[hybrid DFT (HSE06)] WCr10 (C2/m): unit cell volume = 255.4 Å³, number of formula units Z = 2
[DFT-PBEsol] monoclinic CrMoN2 (Cm): unit cell volume = 73.39 Å³, number of formula units Z = 2, volume per atom = 9.174 Å³
[r²SCAN+rVV10] orthorhombic La6Sn3O2 (Cmmm): unit cell volume = 661.5 Å³, number of atoms in the cell = 22, volume per atom = 30.07 Å³
[DFT (r2SCAN)] monoclinic Zr2Pd2Zn3 (C2/m): unit cell volume (14 atoms) = 234.6 Å³
[PBEsol+U] scheelite-type ScVO4: unit cell volume (24 atoms) = 247.1 Å³, volume per atom = 10.30 Å³
[DFT (r2SCAN)] rhombohedral BaPdAlGa (R3m): unit cell volume (hexagonal axes) = 305.2 Å³, number of formula units Z = 3, volume per atom = 25.44 Å³
[MACE-MPA-0 (machine-learned potential)] orthorhombic V2TaSn (Cmcm): unit cell volume (16 atoms) = 266.6 Å³
[DFT-PBEsol] tetragonal YLu5Ru4In2 (I4/mmm): unit cell volume = 482.6 Å³, number of atoms in the cell = 24
[rVV10] VSn2S6 (R-3): unit cell volume (hexagonal axes) = 588.2 Å³, number of formula units Z = 3
[r²SCAN+U+rVV10] monoclinic Fe14O19(OH)4 (C2): unit cell volume (82 atoms) = 824.1 Å³
[DFT (r2SCAN)] hexagonal ZrAuGa (P6_3mc): unit cell volume = 111.4 Å³, number of formula units Z = 2
[r²SCAN+D3(BJ)] In2Al2PSb3 (R3m): unit cell volume (hexagonal axes) = 704.4 Å³, number of formula units Z = 3